DFT results

Ag5Hg2Cl9 (P-1) by r2SCAN -> magnetic moment per formula unit 0.00 μB
AgGa2AsS2 (Cmc21) by r2SCAN -> magnetic moment per formula unit 0.00 μB
Rb2MgCrH6 (P-3m1) by LDA+SOC (remark: another spin order may be lower) -> magnetic moment per formula unit 2.0 μB
WReS4 (P-6m2) by r2SCAN+rVV10 (remark: another spin order may be lower) -> magnetic moment per formula unit 0.96 μB
AgZn2InS4 (I-4) by r2SCAN+rVV10 -> magnetic moment per formula unit 0.00 μB
Cr7Pt (I4/mmm) by r2SCAN (remark: doubtful; another spin order may be lower) -> magnetic moment per formula unit 4.08 μB
Fe3Zn2 (P-1) by r2SCAN -> magnetic moment per formula unit 7.8 μB
Li4Cr2TcO7 (Cm) by r2SCAN+rVV10 -> magnetic moment per formula unit 0.00 μB
In3Ti3AlAs7 (R3m) by PBEsol (remark: doubtful; another spin order may be lower) -> magnetic moment per formula unit 1.57 μB
Co3Ge2 (P-6m2) by r2SCAN -> magnetic moment per formula unit 0.00 μB
LaMnAlO4 (P3) by r2SCAN+U -> magnetic moment per formula unit 1.00 μB
CaOsB (P4/nmm) by r2SCAN -> magnetic moment per formula unit 0.00 μB
CsAlTiO4 (R3m) by r2SCAN -> magnetic moment per formula unit 0.00 μB
calcite-type VBO3 by vdW-DF3-opt2 -> magnetic moment per formula unit 2.0 μB
FeMnPt3Ni4 (Imm2) by HSE06 (remark: another spin order may be lower) -> magnetic moment per formula unit 12.01 μB
Ba2MnSbO6 (I4/mmm) by r2SCAN -> magnetic moment per formula unit 4.0 μB
Ti5OsSi12O36 (C2) by r2SCANh (remark: the magnetic order is undecided) -> magnetic moment per formula unit 2.00 μB
ScPd2Ga (Fm-3m) by r2SCAN+rVV10 -> magnetic moment per formula unit 0.00 μB
Tl2Ba(SeO4)2 (R-3m) by r2SCAN -> magnetic moment per formula unit 0.00 μB
Bi2MnTe4 (R-3m) by PBEsol (remark: in its own antiferromagnetic order) -> magnetic moment per formula unit 0.00 μB
ZnNi2O4 (I41/a) by r2SCAN -> magnetic moment per formula unit 2.00 μB
TiNbO4 (I-4m2) by r2SCAN -> magnetic moment per formula unit 0.77 μB
RbCu5Au4Ge4 (I4/mcm) by PBEsol -> magnetic moment per formula unit 0.00 μB
Fe5Ni7 (C2/m) by r2SCAN -> magnetic moment per formula unit 19.15 μB